Computed values

Compound & Symmetry & Case & Theory & Remark & Result \\
\hline
TbN (terbium(III) nitride) & Fm3̄m & - & RPBE & - & G (polycrystalline average) 114 GPa; orientation-averaged Young's modulus 273 GPa; orientation-averaged Poisson's ratio 0.194; elastic modulus C11 297 GPa; elastic modulus C12 74.4 GPa; elastic modulus C13 74.4 GPa \\
Fe₂CoZn & P4/mmm & - & r2SCAN meta-GGA & - & zinc electric field gradient (Vzz) -0.04 ×10²¹ V/m²; asymmetry parameter of the electric field gradient at Zn 0.00; absolute value of the nuclear quadrupole coupling constant of zinc 0.118 MHz; highest nuclear quadrupole resonance frequency of zinc 0.035 MHz \\
NaPbMnBr₅ & C2/c & - & r2SCAN+U+rVV10 & - & net magnetization 0.00 μB/atom \\
Na₂FeSnF₆ & P1 & - & r2SCAN+U & - & mean Fe spin magnetic moment including the spin polarization it induces 4 Bohr magnetons \\
alpha-Al2O3 & R-3c & Ca on Al's site next to interstitial Cu & HSE06 hybrid DFT & - & binding energy (energy released on pairing) for Fermi level in the middle of the gap 0.68 eV; binding energy (energy released on pairing) for neutral defects 7.40 eV \\
Gd₂Co₂Al & Immm & - & r2SCAN meta-GGA & - & formation enthalpy -0.23 eV/atom \\
InAl3P4 & P-43m & Mg on In's site, in the growth that favours it most & r2SCAN with HSE06 band edges & - & formation energy E_f of the defect with charge +1 for a Fermi level at the top of the valence band 2.35 eV; formation energy E_f of the defect with charge 0 for a Fermi level at the top of the valence band 1.61 eV; formation energy E_f of the defect with charge -1 for a Fermi level at the top of the valence band 1.75 eV \\
Sb₄Se₃S₃ & P2₁/m & - & r2SCAN and r2SCAN+rVV10 & - & maximum polar-mode LO frequency ωLO 328 cm^-1 \\
In₅Ga₂ & P4/mbm & - & r2SCAN meta-GGA & - & unscreened plasma frequency 7.55 eV; root-mean-square Fermi velocity 11.0 ×10⁵ m/s; ρ0λ product 10.0 ×10⁻¹⁶ Ω m²; plasma frequency along the direction where it is lowest 7.38 eV; maximum Drude plasma frequency 7.64 eV; ρλ product along the best axis 9.98 ×10⁻¹⁶ Ω m² \\
RbPt(SO₄)₂ & P1̄ & - & HSE06 hybrid DFT & - & maximum absolute local magnetic moment on Pt (atomic-sphere integration) 0.45 Bohr magnetons \\
YBiO4 & P2/c & electrons & r2SCAN + SOC & - & S (300 K, doping 1e+18 cm⁻³) -381 uV/K; S (300 K, doping 1e+19 cm⁻³) -193 uV/K; S (300 K, doping 1e+20 cm⁻³) -61 uV/K \\
PdPtZnIn & F4̄3m & - & r2SCAN meta-GGA & - & number of 5s electrons per indium atom in filled states 1.2; centroid of the occupied In 5s PDOS (EF = 0) -6.91 eV; number of 5p electrons per indium atom in filled states 2.5; centroid of the occupied In 5p PDOS (EF = 0) -4.10 eV \\
ScAlCO & P6₃mc & evaluated at temperature T = 300 K & r2SCAN meta-GGA & - & a-axis lattice thermal conductivity of a single 100 nm grain 17 W m⁻¹ K⁻¹; lattice contribution to the thermal conductivity along b within one grain of size 100 nm 17 W m⁻¹ K⁻¹; intragrain lattice thermal conductivity along c for a grain size of 100 nm 12 W m⁻¹ K⁻¹ \\
LaAuS₂ & R3̄m & - & DFT (PBEsol) & - & lowest zone-center optical phonon frequency (negative if imaginary) 54.76 cm^-1; ⟨ε∞⟩ 5.732; n∞ (orientational average) 2.394; Δn (ne − no) 0.405 \\
Cu2Al2Te3S & C2 & - & r2SCAN+rVV10 & - & volume 24.5 Å^3/atom \\
Cs₂NaLi₃Sb₂ & Pm & - & r2SCAN+rVV10 & - & electron effective mass along a direction 2° from [101] 0.22 m_e; electron effective mass along a direction 2° from [101̄] 0.26 m_e; conduction-band effective mass along b 0.35 m_e \\
Gd3InO6 & Cmc21 & - & r2SCAN and HSE06 & - & maximum longitudinal piezoelectric stress coefficient 0.68 C/m2; largest longitudinal piezoelectric charge coefficient 5.8 pC/N; largest shear piezoelectric strain coefficient 12.0 pC/N; absolute value of the hydrostatic piezoelectric charge coefficient 1.9 pC/N; maximum g33 over all directions 40.2 mV m/N; max. coupling kt² 1.6 % \\
(101̄0) SrLaCu₂Si₂ surface & P3̄m1 & Cu (out of CuSi) termination above Si (out of CuSi) and SrLa & r2SCAN meta-GGA & - & WF 3.80 eV \\
BiMnO₄ & I4₁/a & - & r2SCAN+U & - & E above hull 188 meV per atom; density 7.24 g cm⁻³; SOC-corrected formation energy -1.268 eV/atom \\
Nb₂S₃ & C2/m & - & r2SCAN meta-GGA & - & unscreened plasma frequency 1.85 eV; root-mean-square Fermi velocity 2.67 ×10⁵ m/s; ρ0λ product 43.8 ×10⁻¹⁶ Ω m²; plasma frequency along the direction where it is lowest 1.17 eV; maximum Drude plasma frequency 2.20 eV; ρλ product along the best axis 32.3 ×10⁻¹⁶ Ω m² \\
CoSc₇Cl₁₂ & R3̄ & conduction-band electrons & r2SCAN + SOC & The undoped crystal's own electrons and holes change the coefficient by 10 μV/K or more up to 10²⁰ per cm³ at 300 K, up to 10²¹ at 600 K and up to 10²¹ at 900 K, and the second set's often at heavier doping and lower temperature too. Those values, of which some even have their sign reversed, hang on the gap, and on giving electrons and holes the same relaxation time. r2SCAN usually makes a gap too narrow. HSE06 gives these bands a gap of 0.65 eV; The electrons are so heavy that they may hop rather than move in bands, which the calculation assumes & S (300 K, doping 1e+18 cm⁻³) 337 uV/K; S (300 K, doping 1e+19 cm⁻³) 249 uV/K; S (300 K, doping 1e+20 cm⁻³) -257 uV/K; S (300 K, doping 1e+21 cm⁻³) -139 uV/K \\
MgCrCo2P2 & P21/m & - & r2SCAN meta-GGA & - & net magnetization 0.00 μB/atom \\
Ca(SH)Br & P6₃mc & - & r2SCAN+rVV10 & - & number of 1s electrons per hydrogen atom in filled states 0.8; occupied H 1s band centre relative to the VBM -7.34 eV; number of 3p electrons per sulfur atom in filled states 5.0; occupied S 3p band centre relative to the VBM -1.33 eV; number of 4p electrons per bromine atom in filled states 5.7; occupied Br 4p band centre relative to the VBM -1.54 eV \\
Sc₂ZrTiO & P4/mmm & - & r2SCAN meta-GGA & - & ε″ (interband, 0.5 eV) 75; ε″ (interband, 0.75 eV) 53; ε″ (interband, 1 eV) 31; ε″ (interband, 1.25 eV) 25; ε″ (interband, 1.5 eV) 25; ε″ (interband, 2 eV) 17 \\